Simulation summary

With r2SCAN, we obtain for Hf5Sn3H8 (P-3m1) a cell volume V of 204.3 Å³ and a number of formula units Z of 1.